Calculated properties

crystal	symmetry	functional	result
YCrNpO6	P-31c	r²SCAN	sizes of spin moments (with spin-orbit coupling, Cr) 2.31 μB; sizes of spin moments (with spin-orbit coupling, Np) 1.08 μB; net spin moment (with spin-orbit coupling) 3.93 μB per formula unit
Pd7Pt4Cu	P-3m1	r²SCAN	sizes of spin moments (with spin-orbit coupling, Pt) 0.12 μB; net spin moment (with spin-orbit coupling) 1.47 μB per formula unit
Li3YPu2Te6	C2/m	r²SCAN+rVV10	sizes of spin moments (with spin-orbit coupling, Pu) 4.78 μB
Fe3NiPt12	P4/mmm	r²SCAN	sizes of spin moments (with spin-orbit coupling, Fe) 3.55 μB; sizes of spin moments (with spin-orbit coupling, Ni) 0.91 μB; net spin moment (with spin-orbit coupling) 15.58 μB per formula unit
Ni3TiSb2(PO4)6	R3	r²SCAN+U	sizes of spin moments (with spin-orbit coupling, Ni) 1.71 μB; net spin moment (with spin-orbit coupling) 2.00 μB per formula unit
Sr2MnPaS6	P2_1/c	r²SCAN	sizes of spin moments (with spin-orbit coupling, Mn) 3.68 μB; net spin moment (with spin-orbit coupling) 4.00 μB per formula unit
Li2NiW2O8	P-1	r²SCAN+U	sizes of spin moments (with spin-orbit coupling, Ni) 1.71 μB
Y7FeI12	R-3	r²SCAN+rVV10	sizes of spin moments (with spin-orbit coupling, Fe) 0.75 μB; net spin moment (with spin-orbit coupling) 1.00 μB per formula unit
UP2O7	P1	r²SCAN+U	sizes of spin moments (with spin-orbit coupling, U) 1.58 μB; net spin moment (with spin-orbit coupling) 0.95 μB per formula unit
U2Pt2In	P4/mbm	r²SCAN	sizes of spin moments (with spin-orbit coupling, U) 1.97 μB
HgFe2Br8	C2/m	r²SCAN+U+rVV10	sizes of spin moments (with spin-orbit coupling, Fe) 3.85 μB; sizes of spin moments (with spin-orbit coupling, Br) 0.13 μB
Rb2CrU2Se6	C2/m	r²SCAN+rVV10	sizes of spin moments (with spin-orbit coupling, Cr) 3.18 μB; sizes of spin moments (with spin-orbit coupling, U) 2.14 μB; net spin moment (with spin-orbit coupling) 7.77 μB per formula unit
V4Pd5Pt4	I4/m	r²SCAN	sizes of spin moments (with spin-orbit coupling, V) 1.48 μB
LaMn4Sn6	I-42m	r²SCAN	sizes of spin moments (with spin-orbit coupling, Mn) 3.38 μB
NaBiCu2F8	I422	r²SCAN+U	sizes of spin moments (with spin-orbit coupling, Cu) 0.79 μB
ScCrCo2Sb2	Pmn21	r²SCAN	sizes of spin moments (with spin-orbit coupling, Cr) 2.90 μB; net spin moment (with spin-orbit coupling) 1.26 μB per formula unit
ScHfAl	P6_3/mmc	r²SCAN	sizes of spin moments (with spin-orbit coupling, Hf) 0.27 μB
CrTa2S6	C2/m	r²SCAN+rVV10	sizes of spin moments (with spin-orbit coupling, Cr) 3.01 μB
Hf2Ta5Fe6	R-3m	r²SCAN	sizes of spin moments (with spin-orbit coupling, Fe) 2.23 μB
Cs2TaI2Br4	I4/mmm	r²SCAN+rVV10	sizes of spin moments (with spin-orbit coupling, Ta) 0.60 μB; net spin moment (with spin-orbit coupling) 0.98 μB per formula unit
Cu2MnAlTe4	I-42m	r²SCAN+rVV10	sizes of spin moments (with spin-orbit coupling, Mn) 4.21 μB; net spin moment (with spin-orbit coupling) 4.07 μB per formula unit
PaOCl2	Pbam	r²SCAN	sizes of spin moments (with spin-orbit coupling, Pa) 0.72 μB
HfTi2Fe9	R-3m	r²SCAN	sizes of spin moments (with spin-orbit coupling, Hf) 0.46 μB; sizes of spin moments (with spin-orbit coupling, Ti) 1.17 μB; net spin moment (with spin-orbit coupling) 17.55 μB per formula unit
KUO3	Pm-3m	r²SCAN+U	sizes of spin moments (with spin-orbit coupling, U) 0.87 μB
Cs4NaNp3Se8	R-3m	r²SCAN+rVV10	sizes of spin moments (with spin-orbit coupling, Np) 3.16 μB; net spin moment (with spin-orbit coupling) 9.62 μB per formula unit
Ra2UPuO6	Fm-3m	r²SCAN+U	sizes of spin moments (with spin-orbit coupling, U) 0.93 μB; sizes of spin moments (with spin-orbit coupling, Pu) 4.07 μB; net spin moment (with spin-orbit coupling) 5.77 μB per formula unit
FrGdZnTe3	Cmcm	r²SCAN+rVV10	sizes of spin moments (with spin-orbit coupling, Gd) 6.99 μB
K3PaZr2Te6	C2/m	r²SCAN+rVV10	sizes of spin moments (with spin-orbit coupling, Pa) 1.10 μB; sizes of spin moments (with spin-orbit coupling, Zr) 0.72 μB
TiTaNb2	F-43m	r²SCAN	sizes of spin moments (with spin-orbit coupling, Ti) 0.67 μB; sizes of spin moments (with spin-orbit coupling, Ta) 0.19 μB; sizes of spin moments (with spin-orbit coupling, Nb) 0.17 μB; net spin moment (with spin-orbit coupling) 1.17 μB per formula unit
CaPu2Se4	I-42d	r²SCAN	sizes of spin moments (with spin-orbit coupling, Pu) 4.69 μB; net spin moment (with spin-orbit coupling) 9.70 μB per formula unit
AgZr2TeO8	C2/m	r²SCAN	sizes of spin moments (with spin-orbit coupling, Ag) 0.44 μB
Gd3YC2Te2	P3m1	r²SCAN	sizes of spin moments (with spin-orbit coupling, Gd) 6.95 μB; net spin moment (with spin-orbit coupling) 6.99 μB per formula unit